Formula & Space group & Functional & Result \\
\hline
Ti2PSb & P63/mmc & PBEsol & cell volume V 139.7 Å³; number of atoms in the cell 8; volume per atom 17.46 Å³ \\
ScPdAg4 & F-43m, No. 216 & r2SCAN+SOC & cell volume V 432.6 Å³; number of atoms in the cell 24; volume per atom 18.03 Å³ \\
BaSrTa2O6 & P4/mmm, No. 123 & LDA & cell volume V 129.5 Å³; number of atoms in the cell 10; volume per atom 12.95 Å³ \\
Li4Pd2As & R-3m, No. 166 & r2SCAN & cell volume V (hexagonal axes) 287.7 Å³; number of atoms in the cell 21 \\